Computed values

Ga2 Sn1 Te1 (space group I-42d); HSE06 hybrid DFT; a-axis lattice thermal conductivity at room temperature (BTE, HSE06) 8.72 W m⁻¹ K⁻¹; HSE06 phonon thermal conductivity in the b direction at room temperature from Boltzmann transport theory 8.72 W m⁻¹ K⁻¹; κ_L,c (300 K, BTE, HSE06) 7.67 W m⁻¹ K⁻¹; κ-weighted median phonon MFP (HSE06, BTE, 300 K) 189.2 nm; isotropic average of κ_l at room temperature in the absence of isotopic disorder (HSE06 Boltzmann transport calculation) 8.50 W m⁻¹ K⁻¹; Γ_4ph/Γ_total of heat-carrying modes (300 K, BTE, HSE06) 12.0 %
Hf1 In1 Mg1 (space group P63/mmc); r2SCAN meta-GGA; shear modulus 61.7 GPa; Young's modulus 150 GPa; Poisson's ratio ν 0.21; density ρ 8.35 g/cm3; bulk modulus 86.6 GPa; Ranganathan–Ostoja-Starzewski anisotropy index 0.09
strontium titanate (space group Imma), substitutional N impurity at the O site, site 8g at 0.25 0.51 0.25; r2SCAN with HSE06 band edges (remark: further charges may be stable; By its imaginary polar vibration the perfect crystal would distort at 0 K, and these numbers are for the undistorted form); ZPL energy for electron capture by the 0 charge state 1.99 eV; Franck–Condon shift for electron capture at charge 0 1.04 eV; average phonon energy for electron capture in charge state 0 62 meV; HR factor S, lower limit (e⁻ capture, charge state 0) 16.8; classical electron capture barrier ΔE_b (initial charge 0) 0.21 eV; peak photon energy emitted if electron capture by the 0 charge state is radiative 0.95 eV
Ag4 S8 Sc1 Y3 (space group R-3m); HSE06 hybrid DFT; calculated band gap with SOC 2.67 eV
Ba4 Ir3 Mg1 O12 (space group R-3m); r2SCAN meta-GGA; formation energy -2.07 eV per atom
LaGeBO5 (space group P31), O vacancy, site 3a at 0.01 0.06 0.11; r2SCAN with HSE06 band edges (remark: further charges may be stable); E(+2/0) - E_VBM 4.12 eV; E_CBM - E(+2/0) 1.97 eV
O8 S2 Sn1 (space group C2/m); DD-PBE0; calculated E_g^dir 6.706 eV; median photon energy hν for optical transitions 15.44 eV
Li1 O4 Ti2 (space group C2/m); r2SCAN+U shifted to the HSE06 gap; index of refraction at 589 nm along a principal axis tilted 32° from b 1.70; RI at 589 nm (vibration direction 33° from a) 2.21; n(589 nm) nearly ⊥ ab 2.27